| Crystal | Symmetry | Theory | Unconventional spin Hall conductivity (r²SCAN, spin polarisation along the spin flow) [ħ/e S/cm] | Spin Hall conductivity (r2SCAN) [ħ/e S/cm] |
|---|---|---|---|---|
| NiHf3N | No. 63 | r2SCAN, intrinsic part, bands filled at 300 K | 92 | -128 |